When a Na(K) center in B6BrK3O10 (R3m, No. 160) (1 in every 6 substituted) is calculated with HSEsol, the calculated largest eigenvalue gap in the neighborhood of the Fermi level is 6.417 eV and the calculated electronic gap between occupied and empty levels is 6.417 eV.

When YScO3 (R3) is calculated with r2SCAN meta-GGA, the calculated largest eigenvalue gap in the neighborhood of the Fermi level is 4.887 eV and the calculated electronic gap between occupied and empty levels is 4.887 eV. Measurements on YScO3 (amorphous) find a band gap of 6.0 eV (film).